Calculated properties

With PBEsol, we obtain for Ba₂CaAs₂ (Cmc2₁, #36) a volume of the unit cell of 692.7 Å³ and a number of atoms in the cell of 20. With PBEsol, we obtain for ZrIr₂Zn (P4/mmm, #123) a volume of the unit cell of 60.93 Å³ and a number of formula units Z of 1.